Calculated properties

[r²SCAN+rVV10] Ag2CdSiTe2Se2 [Fmm2, #42]: shear modulus = 13.3 GPa, Young's modulus = 36.6 GPa, Poisson ratio = 0.38, density = 5.69 g/cm³, hydrostatic bulk modulus = 51.2 GPa, universal anisotropy index = 0.68
[r²SCAN+rVV10] Co2Ga2Ge [P-3m1]: shear modulus = 84 GPa, Young's modulus = 216 GPa
[r²SCAN+rVV10] L10 TiGa: shear modulus = 84 GPa, Young's modulus = 207 GPa
[r²SCAN+rVV10] MgIn2S4 [I-42m]: shear modulus = 17.6 GPa, Young's modulus = 45.5 GPa, Poisson ratio = 0.30, density = 3.65 g/cm³, hydrostatic bulk modulus = 36.6 GPa, universal anisotropy index = 2.3 [expt.: MgIn2S4 (spinel, Fd-3m): density 4.132 g/cm³ (X-ray density)]